Hf2Ni2Rh4B in I4/mmm | r²SCAN | absolute value of the nuclear quadrupole coupling constant of boron: 0.211 MHz | highest ν_NQR(B): 0.105 MHz
Zr2Co2Ir in Immm | r²SCAN | absolute value of the nuclear quadrupole coupling constant of cobalt: 23.6 MHz | highest ν_NQR(Co): 5.00 MHz
MnScGaS4 in Pnma | r²SCAN | absolute value of the nuclear quadrupole coupling constant of scandium: 6.22 MHz | highest ν_NQR(Sc): 1.22 MHz | Vzz(Ga): -3.02 ×10²¹ V/m² | ηQ(Ga): 0.10 | absolute value of the nuclear quadrupole coupling constant of gallium: 12.5 MHz | highest ν_NQR(Ga): 6.25 MHz
potassium cobalt formate in C2/c | r2SCAN+U | absolute value of the nuclear quadrupole coupling constant of cobalt: 103 MHz | highest ν_NQR(Co): 22.0 MHz
Rb3Sc3ZrSe8 in R-3m | r2SCAN+rVV10 | absolute value of the nuclear quadrupole coupling constant of scandium: 1.80 MHz | highest ν_NQR(Sc): 0.350 MHz | Vzz(Zr): 0.30 ×10²¹ V/m² | ηQ(Zr): 0.00 | absolute value of the nuclear quadrupole coupling constant of zirconium: 1.26 MHz | highest ν_NQR(Zr): 0.377 MHz
SrPdSn6 in Amm2 | r²SCAN | absolute value of the nuclear quadrupole coupling constant of palladium: 27.4 MHz | highest ν_NQR(Pd): 7.54 MHz
Sc4NiAl in F-43m | r²SCAN | absolute value of the nuclear quadrupole coupling constant of aluminum: 4.18 MHz | highest ν_NQR(Al): 1.25 MHz
Ce8CoGa3 in P6_3mc | r²SCAN | absolute value of the nuclear quadrupole coupling constant of gallium: 5.31 MHz | highest ν_NQR(Ga): 2.66 MHz
TiNb6Mo2 in C2/m | r²SCAN | absolute value of the nuclear quadrupole coupling constant of molybdenum: 0.791 MHz | highest ν_NQR(Mo): 0.228 MHz
RbCoTeO6 in P312 | r2SCAN+U | absolute value of the nuclear quadrupole coupling constant of cobalt: 160 MHz | highest ν_NQR(Co): 34.3 MHz | Vzz(Te): 3.54 ×10²¹ V/m² | ηQ(Te): 0.00 | Vzz(O): -10.5 ×10²¹ V/m² | ηQ(O): 0.90
CsAgZnS2 in Cmme | r2SCAN+rVV10 | absolute value of the nuclear quadrupole coupling constant of sulfur: 4.98 MHz | highest ν_NQR(S): 2.49 MHz
CaLaPd2P2 in P63/mmc | r²SCAN | absolute value of the nuclear quadrupole coupling constant of lanthanum: 6.18 MHz | highest ν_NQR(La): 1.32 MHz | Vzz(P): -3.81 ×10²¹ V/m² | ηQ(P): 0.00
CaLa2Ag2 in P4/mbm | r²SCAN | absolute value of the nuclear quadrupole coupling constant of lanthanum: 17.0 MHz | highest ν_NQR(La): 3.62 MHz | Vzz(Ag): 7.18 ×10²¹ V/m² | ηQ(Ag): 0.27
SrAl2Si2 in P-3m1 | r²SCAN | absolute value of the nuclear quadrupole coupling constant of aluminum: 1.01 MHz | highest ν_NQR(Al): 0.303 MHz | Vzz(Si): -0.33 ×10²¹ V/m² | ηQ(Si): 0.00
Sc2PdPt9 in P4/mmm | r²SCAN | absolute value of the nuclear quadrupole coupling constant of palladium: 49.3 MHz | highest ν_NQR(Pd): 14.8 MHz
Ag2BrClF in C2/m | r2SCAN+rVV10 | absolute value of the nuclear quadrupole coupling constant of chlorine: 30.2 MHz | highest ν_NQR(Cl): 16.9 MHz | Vzz(F): -2.92 ×10²¹ V/m² | ηQ(F): 0.85
CsMoH2Br8 in P-1 | r2SCAN+U+rVV10 | absolute value of the nuclear quadrupole coupling constant of molybdenum: 5.02 MHz | highest ν_NQR(Mo): 1.34 MHz | Vzz(H): 1.53 ×10²¹ V/m² | ηQ(H): 0.01 | absolute value of the nuclear quadrupole coupling constant of hydrogen: 0.106 MHz | highest ν_NQR(H): 0.080 MHz
NaBiP4O12 in P2_1/c | r²SCAN | absolute value of the nuclear quadrupole coupling constant of bismuth: 107 MHz | highest ν_NQR(Bi): 17.2 MHz
ZrCu2Ga3 in Cmmm | r²SCAN | absolute value of the nuclear quadrupole coupling constant of copper: 13.0 MHz | highest ν_NQR(Cu): 6.50 MHz
LaPd4Al in Cmmm | r²SCAN | absolute value of the nuclear quadrupole coupling constant of aluminum: 9.66 MHz | highest ν_NQR(Al): 2.61 MHz
Rb3InBi2 in Ibam | r2SCAN+rVV10 | absolute value of the nuclear quadrupole coupling constant of bismuth: 604 MHz | highest ν_NQR(Bi): 101 MHz
La3CuN in Pnma | r²SCAN | absolute value of the nuclear quadrupole coupling constant of nitrogen: 0.419 MHz | highest ν_NQR(N): 0.400 MHz
LaMg4Cu2 in P4_2/mnm | r²SCAN | absolute value of the nuclear quadrupole coupling constant of magnesium: 4.19 MHz | highest ν_NQR(Mg): 1.25 MHz | Vzz(Cu): 2.81 ×10²¹ V/m² | ηQ(Cu): 0.61 | absolute value of the nuclear quadrupole coupling constant of copper: 14.9 MHz | highest ν_NQR(Cu): 7.93 MHz
Y2NiCu in Amm2 | r²SCAN | absolute value of the nuclear quadrupole coupling constant of copper: 26.8 MHz | highest ν_NQR(Cu): 13.7 MHz
Th2RuB10 in Pbam | r²SCAN | absolute value of the nuclear quadrupole coupling constant of ruthenium: 21.0 MHz | highest ν_NQR(Ru): 6.24 MHz
K2NiF4-type calcium orthogermanate in I4/mmm | r²SCAN | absolute value of the nuclear quadrupole coupling constant of germanium: 24.5 MHz | highest ν_NQR(Ge): 4.08 MHz
La3IrGa3Si2 in P-62m | r²SCAN | absolute value of the nuclear quadrupole coupling constant of gallium: 39.5 MHz | highest ν_NQR(Ga): 19.9 MHz | Vzz(Si): -5.53 ×10²¹ V/m² | ηQ(Si): 0.00
NaCl2F8 in C2/c | r²SCAN | absolute value of the nuclear quadrupole coupling constant of chlorine: 113 MHz | highest ν_NQR(Cl): 56.5 MHz
CoAuAl2 in P4/mmm | r²SCAN | absolute value of the nuclear quadrupole coupling constant of aluminum: 0.638 MHz | highest ν_NQR(Al): 0.191 MHz
CsBePaSe4 in P2_1/m | r2SCAN+rVV10 | absolute value of the nuclear quadrupole coupling constant of beryllium: 0.162 MHz | highest ν_NQR(Be): 0.088 MHz | Vzz(Pa): -36.9 ×10²¹ V/m² | ηQ(Pa): 0.98
Cu2SbTe in P-6m2 | r²SCAN | absolute value of the nuclear quadrupole coupling constant of antimony: 77.7 MHz | highest ν_NQR(Sb): 23.3 MHz | Vzz(Te): 4.79 ×10²¹ V/m² | ηQ(Te): 0.00
Sc8Ru2In in Imm2 | r²SCAN | absolute value of the nuclear quadrupole coupling constant of indium: 83.7 MHz | highest ν_NQR(In): 13.2 MHz